{"formula": "TaNb2Re", "sg": "Fm-3m, #225", "xc": "r2SCAN meta-GGA", "total magnetic moment per formula unit [μB]": 0.00}
{"formula": "V4Mo3Fe", "sg": "P4/mmm, #123", "xc": "GGA-PBEsol", "total magnetic moment per formula unit [μB]": 0.5}
{"formula": "Ir2CoO6", "sg": "C2/c", "xc": "r2SCAN meta-GGA", "remark": "another spin order may be lower", "total magnetic moment per formula unit [μB]": 3.00}
{"formula": "Mg8Ag7Bi", "sg": "P4/mmm, #123", "xc": "r2SCAN meta-GGA", "total magnetic moment per formula unit [μB]": 0.00}
{"formula": "Mn2FeCo", "sg": "P4/mmm, #123", "xc": "revPBE", "remark": "other calculations of this phase find no net moment", "total magnetic moment per formula unit [μB]": 7.11}
{"formula": "Sr2FeIr4Ge3", "sg": "P-4m2, #115", "xc": "r2SCAN meta-GGA", "remark": "another spin order may be lower", "total magnetic moment per formula unit [μB]": 3.69}
{"formula": "Sc3TiCo2", "sg": "Fd-3m", "xc": "r2SCAN meta-GGA", "total magnetic moment per formula unit [μB]": 0.00}
{"formula": "Rb2UTcO6", "sg": "Fm-3m, #225", "xc": "r2SCAN+U", "total magnetic moment per formula unit [μB]": 0.00}
{"formula": "tolbachite (copper(II) chloride)", "xc": "r2SCAN meta-GGA", "total magnetic moment per formula unit [μB]": 0.00}
{"formula": "Y5Zn", "sg": "C2/m, #12", "xc": "r2SCAN meta-GGA", "total magnetic moment per formula unit [μB]": 0.00}
{"formula": "Cs2Cr3TiO12", "sg": "R32, #155", "xc": "r2SCAN meta-GGA", "total magnetic moment per formula unit [μB]": 0.00}
{"formula": "Mg3MnO4", "sg": "Cmmm, #65", "xc": "N12-SX", "total magnetic moment per formula unit [μB]": 0.00}
{"formula": "NiCu3Al", "sg": "R3m, #160", "xc": "OFR2", "total magnetic moment per formula unit [μB]": 0.14}
{"formula": "La5Bi3O12", "sg": "P212121", "xc": "r2SCAN+U", "total magnetic moment per formula unit [μB]": 0.00}
{"formula": "gallium nitride", "sg": "P42/mnm, #136", "xc": "HSE06 hybrid DFT", "total magnetic moment per formula unit [μB]": 0.00}
{"formula": "Ba3GdInS6", "sg": "R-3c, #167", "xc": "r2SCAN+rVV10", "total magnetic moment per formula unit [μB]": 7.00}